DFT results

When the tin oxide SnO2 (C2/m, #12) is calculated with r2SCAN+rVV10, the net moment per formula unit is 0.00 μB.

We ran r2SCAN on the terbium gold silicide TbAu2Si2 (I4/mmm, #139) (remark: 4f moments left out) and found that its net moment per formula unit is 0.00 μB.